formula & space group & theory & result \\
\hline
monoclinic Ba3 Ca1 Mo2 O9 & C2, #5 & r2SCAN+U & mean Bader charge on barium atoms 1.60 e; mean Bader charge on calcium atoms 1.56 e; mean Bader charge on molybdenum atoms 2.61 e; mean Bader charge on oxygen atoms -1.28 e \\
cubic Ga3 U1 & Pm3̄m, #221 & r2SCAN & mean Bader charge on uranium atoms 1.16 e; mean Bader charge on gallium atoms -0.39 e \\
rhombohedral N1 Y2 & R3̄m, #166 & r2SCAN+rVV10 & mean Bader charge on nitrogen atoms -2.10 e \\
cubic Br6 Cs2 Ge1 Pb1 & Fm3̄m, #225 & r2SCAN+rVV10 & mean Bader charge on cesium atoms 0.88 e; mean Bader charge on lead atoms 1.16 e; mean Bader charge on germanium atoms 1.02 e; mean Bader charge on bromine atoms -0.66 e \\
monoclinic Na2 Np1 S4 Sc1 & P2/m, #10 & r2SCAN & mean Bader charge on sodium atoms 0.87 e; mean Bader charge on scandium atoms 1.89 e; mean Bader charge on neptunium atoms 1.87 e; mean Bader charge on sulfur atoms -1.37 e \\
monoclinic Ga3 N3 Ti2 Zr4 & C2/c, #15 & r2SCAN & mean Bader charge on zirconium atoms 1.58 e; mean Bader charge on titanium atoms 1.44 e; mean Bader charge on gallium atoms -1.12 e; mean Bader charge on nitrogen atoms -1.95 e \\
cubic Cs2 F6 K1 Mo1 & Fm3̄m, #225 & r2SCAN+U & mean Bader charge on cesium atoms 0.92 e; mean Bader charge on potassium atoms 0.89 e; mean Bader charge on molybdenum atoms 2.14 e; mean Bader charge on fluorine atoms -0.81 e \\
monoclinic MnGa₂S₄ & - & r2SCAN & mean Bader charge on manganese atoms 1.31 e; mean Bader charge on gallium atoms 1.32 e; mean Bader charge on sulfur atoms -0.99 e \\
tetragonal ordered NbGa₁.₅Al₁.₅ & P4̄m2, #115 & r2SCAN & mean Bader charge on niobium atoms -0.04 e; mean Bader charge on gallium atoms -0.62 e; mean Bader charge on aluminum atoms 0.65 e \\
triclinic ordered Li₂Ge₁.₅Si₀.₅O₅ & P1, #1 & r2SCAN & mean Bader charge on lithium atoms 0.90 e; mean Bader charge on germanium atoms 2.50 e; mean Bader charge on silicon atoms 3.32 e; mean Bader charge on oxygen atoms -1.44 e \\
rhombohedral Hf1 Ru4 Sc3 & R3̄m, #166 & r2SCAN & mean Bader charge on scandium atoms 1.50 e; mean Bader charge on hafnium atoms 1.47 e; mean Bader charge on ruthenium atoms -1.49 e \\
Tl2Mg2USe6 & C2/m & r2SCAN+rVV10 & mean Bader charge on thallium atoms 0.60 e; mean Bader charge on magnesium atoms 1.68 e; mean Bader charge on uranium atoms 1.99 e; mean Bader charge on selenium atoms -1.09 e \\
tetragonal Al1 Ga4 Zn4 & I4/mmm, #139 & r2SCAN & mean Bader charge on zinc atoms 0.02 e; mean Bader charge on gallium atoms -0.21 e; mean Bader charge on aluminum atoms 0.74 e \\
cubic Co1 Ni3 S4 & P4̄3m, #215 & r2SCAN & mean Bader charge on nickel atoms 0.54 e; mean Bader charge on cobalt atoms 0.62 e; mean Bader charge on sulfur atoms -0.56 e \\
RbNa2As & Pmmn & r2SCAN+rVV10 & mean Bader charge on rubidium atoms 0.68 e; mean Bader charge on sodium atoms 0.75 e; mean Bader charge on arsenic atoms -2.18 e \\
tetragonal Bi1 Mn1 O8 Pa2 & I4̄, #82 & r2SCAN & mean Bader charge on bismuth atoms 2.06 e; mean Bader charge on manganese atoms 1.79 e; mean Bader charge on protactinium atoms 3.01 e; mean Bader charge on oxygen atoms -1.23 e \\